Computed values

HfZr2Ni4Sb4 [I-42m], at 600 K | r2SCAN | lattice thermal conductivity along the a axis 3.8 W/(m K) | κph ∥ b 3.8 W/(m K) | lattice thermal conductivity κl in the c direction 4.0 W/(m K)
CsNb4Cl11 [Pmma] | r2SCAN | minimum Nb–Cl interatomic distance 2.42 Å | minimum Cs–Cl interatomic distance 3.59 Å